Computed values

With r²SCAN+rVV10 with HSE06 band edges, we obtain for a H vacancy (VH) in triclinic C16H16O5S (P-1) (site 2i at 0.14 0.72 0.47, in equilibrium with the phases into which the crystal would decompose) (remark: From another starting structure this defect rearranged the whole cell, so a lower form exists, its energies are upper limits, and its levels may be wrong) a formation energy with Fermi level in mid gap of 1.48 eV.

With r²SCAN+rVV10, we obtain for Rb3Y2PuSe6 (C2/m) an electrons per atom (filled shells, Se 4p) of 4.8 and a band centre from the valence band top (filled shells, Se 4p) of -2.33 eV.